DFT results

| Compound | Space group | Functional | Unit cell volume (12 atoms) [Å³] |
|---|---|---|---|
| copper(I) tetrabromoaluminate | I-4, #82 | LDA+U | 313.1 |